Simulation summary

Within r2SCAN+rVV10, C20H8Br2Mn2O8S2 in P-1 is found to have a calculated band-gap energy of 2.2 eV.
Within r2SCAN+rVV10, R-3m Sr3V2O8(0001) on P3221 SiO2(10-10) is found to have a d_min (film–substrate) of 1.68 angstrom.
V_O⁰ (4-fold site) in SrLaTi2O6 in I-42m (40-atom cell, from the pure elements) was studied in MACE-MPA-0 (machine-learned potential), where its ΔEf equals 6.3 eV.
Co6Ir in P-3m1 was studied in DFT-r2SCAN, where its calculated density equals 11.37 g/cc, its crystal binding energy relative to isolated atoms equals 5.05 eV/atom and its density of states at the Fermi energy equals 0.76 per eV per atom.
TaFeNi2 in Amm2 was studied in PBEsol+DMFT, where its highest long-lived on-site d-electron moment in the paramagnetic (PM) phase equals 0.773 Bohr magnetons, its largest instantaneous d-shell moment m_inst equals 1.902 Bohr magnetons and its quasiparticle mass enhancement equals 1.847.
LuAgSi in P-62m was studied in DFT-r2SCAN, where its formation energy from the elements equals -0.6 eV/atom.
LaPt2Ga2 in P4/nmm was studied in DFT-r2SCAN, where its N(EF) equals 0.67 per eV per atom.
a (100)-oriented In5P3Sb2 surface in C2 (9.7 Å film) was studied in HISS+SOC (remark: doubtful: it includes the strain energy of another functional's geometry), where its surface energy equals 0.9 J/m².
CsScCdF6 in P312 was studied in DFT (LDA), where its calculated band-gap energy equals 5.1 eV.
Within DFT-r2SCAN, K2LiBP2O8 in P2_1/c is found to have an energy above hull (E_hull) of 0.0 meV/atom, a crystal binding energy relative to isolated atoms of 5.32 eV/atom and a calculated density of 2.63 g/cc. Experimentally, K2LiBP2O8 (monoclinic) has a density of 2.632 g/cm³ (from X-ray cell).
Within DFT-r2SCAN, SrPd3S4 in Pm-3n is found to have a cell volume per atom of 19 A^3/atom.
Ga7AlP8 in F-43m (at 300 K) was studied in DFT-r2SCAN, where its cubic anharmonicity of the forces at classical thermal amplitudes as a percentage of the harmonic term equals 15 and its four-phonon scattering as a percentage of all scattering of heat-carrying phonons equals 10.